{"compound": "WRu₂Ge", "space_group": "No. 123", "method": "PBEsol", "remark": "without LO-TO splitting", "highest zone-center phonon frequency [cm-1]": 225}
{"compound": "Sc2RuNi", "space_group": "P4/mmm", "system": "at 20 GPa", "method": "SevenNet-0 (machine-learned potential)", "remark": "without LO-TO splitting", "highest zone-center phonon frequency [cm-1]": 295}